Computed values

According to SevenNet-l3i5 (machine-learned potential), HfTa3O8 in Pmmm has a unit-cell volume (12 atoms) of 146.3 Å³.
At the PET-MAD-S 1.6 (machine-learned potential) level, RbBe2BO3F2 in R32 shows a unit-cell volume (hexagonal axes, 27 atoms) of 337.8 Å³ and a volume per atom of 12.51 Å³.
According to r²SCAN, GaBPSb in P3m1 has a unit-cell volume of 76.92 Å³, a number of atoms in the cell of 4 and a volume per atom of 19.23 Å³.
At the rVV10 level, HfVSnS6 in Cm shows a unit-cell volume (Z = 2) of 389.4 Å³.
According to r2SCAN+U, NaCrU2O8 in Cmmm has a unit-cell volume of 308.2 Å³ and a number of formula units Z of 2.
At the vdW-DF3-opt2 level, Sr3AlO in Pm-3m shows a unit-cell volume (5 atoms) of 134.9 Å³.
At the PET-OMAD-S (machine-learned potential) level, ordered CGe0.5Si0.5 in C2/m shows a unit-cell volume (16 atoms) of 189.5 Å³.
At the r2SCAN+rVV10 level, TiSn3O5 in P21/c shows a unit-cell volume (72 atoms) of 1107 Å³.
According to GGA-PBEsol, delta′-NbN in P63/mmc has a unit-cell volume of 41.50 Å³, a number of atoms in the cell of 4 and a volume per atom of 10.37 Å³.
According to r²SCAN, LiRh2Au2In7 in P-1 has a unit-cell volume of 239.9 Å³, a number of formula units Z of 1 and a volume per atom of 19.99 Å³.
According to GGA-PBE, tin dioxide in P42/nmc has a unit-cell volume (Z = 2) of 71.41 Å³.
According to r2SCAN+rVV10, KAs2F7 in P21/c has a unit-cell volume (40 atoms) of 615.2 Å³.